Q: What does PBE give for InGaO3 (P63/mmc)?
A: The unit cell volume is 120.1 Å³, the number of formula units Z is 2 and the volume per atom is 12.01 Å³.

Q: What does PBEsol give for Hg6S2SeTe3 (P3m1)?
A: The unit cell volume (Z = 1) is 364.7 Å³.